Within r²SCAN, intermetallic Th₃Pt₄ in R3̄ is found to have a Fermi velocity of 3.34 10⁵ m/s.